Simulation summary

crystal, space group, method, remark, electron effective mass [m₀]
NaLa2TaS4O2, "P1, triclinic", AM05, doubtful, 0.94